First-principles data

Ni2HfLa in P4/mmm, No. 123 was studied in DFT (r2SCAN), where its energy above hull equals 85 meV/atom, its cohesive energy equals 5.21 eV/atom, its states at Fermi level equals 0.83 per eV per atom, its unenhanced Sommerfeld coefficient equals 7.80 mJ/(mol K²), its density equals 9.70 g/cm³ and its formation energy with spin-orbit coupling equals -0.313 eV/atom.
When GaCuS2 (I-42d) is measured, the linear thermal expansion coefficient is 7.7 10⁻⁶/K and the heat capacity is 89.2 J/(mol K) (single crystal). Within DFT (r2SCAN), chalcopyrite GaCuS2 is found to have a mean linear thermal expansion coefficient at 300 K of 8.775 10⁻⁶/K, a mean Grüneisen parameter at 300 K of 1.127, a heat capacity at constant pressure at 300 K of 90.36 J/(mol K) and an entropy at 298.15 K of 117.48 J/(mol K).
Ru2CaS5O in Cm, No. 8 (+2% uniaxial strain along [100]) was studied in PBEsol+DMFT, where its electronic heat capacity coefficient γ equals 10.584 mJ/(mol K²).
Within DFT (r2SCAN), ZrTi4Ir5 in P4/mmm is found to have an energy above hull of 38 meV/atom, a cohesive energy of 6.94 eV/atom, a states at Fermi level of 0.72 per eV per atom, an unenhanced Sommerfeld coefficient of 17.0 mJ/(mol K²), a density of 13.42 g/cm³ and a formation energy with spin-orbit coupling of -0.927 eV/atom.
Fe5B2Si in I4/mcm, No. 140 (+0.8% uniaxial strain along [100]) was studied in PBEsol+DMFT, where its electronic heat capacity coefficient γ equals 94.88 mJ/(mol K²).
Ti2HfTe6 in P-31m, No. 162 was studied in PBEsol+DMFT, where its electronic heat capacity coefficient γ equals 10.215 mJ/(mol K²).
B2 CdSc in Pm-3m, No. 221 was studied in DFT (r2SCAN), where its vibrational entropy (50 K) equals 12.0 J/(mol K), its vibrational entropy (100 K) equals 32.2 J/(mol K), its vibrational entropy (200 K) equals 61.4 J/(mol K), its vibrational entropy (298 K) equals 80.2 J/(mol K), its vibrational entropy (600 K) equals 114.2 J/(mol K) and its vibrational entropy (1000 K) equals 139.6 J/(mol K).
Hf2CoN in Cmcm (-0.8% uniaxial strain along [010]) was studied in PBEsol+DMFT, where its electronic heat capacity coefficient γ equals 7.828 mJ/(mol K²).